Formula; Symmetry; System; Method; Result; expt.
TiCoSi; #186; -; PET-OMat-S (machine-learned potential); "elastic modulus C44 68.35 GPa; Poisson's ratio (Hill) 0.305; longitudinal acoustic velocity (polycrystalline average) 6.718 km/s; isotropic aggregate V_S 3.558 km/s; θ_D^el 499.9 K"; -
Mo6PtNi2; #164; -; EAM (force field); "elastic modulus C44 27.19 GPa; Poisson's ratio (Hill) 0.380; longitudinal acoustic velocity (polycrystalline average) 3.724 km/s; isotropic aggregate V_S 1.638 km/s; θ_D^el 220.2 K"; -
CsK5As2; P3m1; on the lattice of CsK5P2; DFT-PBEsol; "elastic modulus C44 5.51 GPa; Poisson's ratio (Hill) 0.318; longitudinal acoustic velocity (polycrystalline average) 3.154 km/s; isotropic aggregate V_S 1.631 km/s; θ_D^el 164.8 K"; -
LaFe4Al8; #139; under an applied pressure of 5 GPa; MACE-MPA-0 (machine-learned potential); "elastic modulus C44 60.63 GPa; Poisson's ratio (Hill) 0.246; longitudinal acoustic velocity (polycrystalline average) 6.804 km/s; isotropic aggregate V_S 3.948 km/s; θ_D^el 535.5 K"; -
NdTaSbO; #129; -; SevenNet-l3i5 (machine-learned potential); "elastic modulus C44 46.14 GPa; Poisson's ratio (Hill) 0.384"; -
Cr3Ni2; #123; -; MEAM (force field); "elastic modulus C44 144.2 GPa; Poisson's ratio (Hill) 0.288; longitudinal acoustic velocity (polycrystalline average) 6.386 km/s; isotropic aggregate V_S 3.484 km/s; θ_D^el 512.7 K"; -
Zr2RuIn; P4/mmm; -; PET-OMat-S (machine-learned potential); "elastic modulus C44 19.93 GPa; Poisson's ratio (Hill) 0.374; longitudinal acoustic velocity (polycrystalline average) 4.223 km/s; isotropic aggregate V_S 1.896 km/s; θ_D^el 233.9 K"; -
Zn6TiO8; #225; -; LDA+U; "elastic modulus C44 80.86 GPa; Poisson's ratio (Hill) 0.326; longitudinal acoustic velocity (polycrystalline average) 6.523 km/s; isotropic aggregate V_S 3.317 km/s; θ_D^el 514.0 K"; -
ZrPtCuIn; #131; -; MACE-MPA-0 (machine-learned potential); "elastic modulus C44 67.08 GPa; largest normal-mode wavenumber at the simulation cell's Brillouin-zone center 175.9 cm⁻¹; Poisson's ratio (Hill) 0.369; longitudinal acoustic velocity (polycrystalline average) 4.196 km/s; isotropic aggregate V_S 1.914 km/s; θ_D^el 246.2 K"; -
Ba3In4O9; #146; -; MACE-MPA-0+D3(BJ) (machine-learned potential); "elastic modulus C44 30.31 GPa; Poisson's ratio (Hill) 0.314; longitudinal acoustic velocity (polycrystalline average) 5.033 km/s; isotropic aggregate V_S 2.621 km/s; θ_D^el 348.3 K"; -
Y6NiSi2; #189; -; MACE-MPA-0 (machine-learned potential); "elastic modulus C44 29.21 GPa; Poisson's ratio (Hill) 0.334; longitudinal acoustic velocity (polycrystalline average) 4.307 km/s; isotropic aggregate V_S 2.150 km/s; θ_D^el 247.4 K"; -
HfTiWC2; #160; -; SevenNet-0 (machine-learned potential); "elastic modulus C44 92.22 GPa; Poisson's ratio (Hill) 0.349; longitudinal acoustic velocity (polycrystalline average) 5.865 km/s; isotropic aggregate V_S 2.824 km/s; θ_D^el 404.2 K"; -
Au6CuSn12; R-3; -; SevenNet-l3i5 (machine-learned potential); "elastic modulus C44 7.23 GPa; Poisson's ratio (Hill) 0.437; longitudinal acoustic velocity (polycrystalline average) 2.745 km/s; isotropic aggregate V_S 0.916 km/s; θ_D^el 103.8 K"; -
fluorite CdF2; #225; -; DFT (r2SCAN); "elastic modulus C44 24.2 GPa; elastic modulus C66 24.2 GPa"; C44 21.75 GPa (fluorite, single crystal, 300 K, ultrasonic)
BeCuP; #186; -; SevenNet-l3i5 (machine-learned potential); "elastic modulus C44 12.08 GPa; Poisson's ratio (Hill) 0.332; longitudinal acoustic velocity (polycrystalline average) 5.566 km/s; isotropic aggregate V_S 2.795 km/s; θ_D^el 389.7 K"; -
Co4Pd3Ni3; #156; -; SevenNet-l3i5 (machine-learned potential); "elastic modulus C44 44.47 GPa; Poisson's ratio (Hill) 0.355"; -